DFT results

Zr2WReS8 (space group Pmm2) by rev-vdW-DF2 -> conventional cell volume (12 atoms) 236.2 Å³
orthorhombic YMnCo (space group Imma, no. 74) by MACE-MPA-0 (machine-learned potential) -> cell volume V 196.0 Å³, number of formula units Z 4, volume per atom 16.33 Å³
trigonal K4SbVO6 (space group P3, no. 143) by r2SCAN -> cell volume V 202.5 Å³, number of formula units Z 1
orthorhombic HfB (space group Cmcm, no. 63) by PET-OMAD-S (machine-learned potential) -> cell volume V (8 atoms) 101.7 Å³
monoclinic Y4TeSe3At4 (space group Cm, no. 8) by SCAN+rVV10 -> cell volume 858.4 Å³, number of formula units Z 2
Sr2BiScO6 (space group P21/c) by r²SCAN+rVV10 -> unit cell volume (20 atoms) 274.0 Å³
C2H5ClZn (space group Pbca) by r²SCAN+rVV10 -> unit cell volume 771.1 Å³, number of formula units Z 8, volume per atom 10.71 Å³
monoclinic SrTh2GeSe3 (space group Cc, no. 9) by r²SCAN+rVV10 -> unit cell volume (28 atoms) 729.1 Å³, volume per atom 26.04 Å³
monoclinic HgZn3SSe3 (space group Cm, no. 8) by Stillinger-Weber (force field) -> unit cell volume 373.2 Å³, number of formula units Z 2
orthorhombic HfOsB (space group Pnma, no. 62) by r2SCAN -> volume of the conventional unit cell (Z = 4) 159.6 Å³
orthorhombic LaCu5Ga2 (space group Immm, no. 71) by r2SCAN -> unit cell volume 257.6 Å³, number of atoms in the cell 16
rhombohedral SbGaSeTe2 (space group R3m, no. 160) by r²SCAN+D4 -> conventional cell volume (hexagonal axes) 425.2 Å³, number of formula units Z 3
trigonal Mg6SeS2Te3 (space group P31m, no. 157) by PBEsol -> unit cell volume (12 atoms) 338.0 Å³
cubic Mg2Ge by AM05 -> cell volume (Z = 4) 259.4 Å³
orthorhombic Na2Co2O5 (space group Ccc2, no. 37) by r²SCAN+U -> cell volume V (36 atoms) 576.4 Å³
CaLaIrIn (space group Amm2) by r²SCAN+SOC -> unit cell volume (Z = 2) 215.7 Å³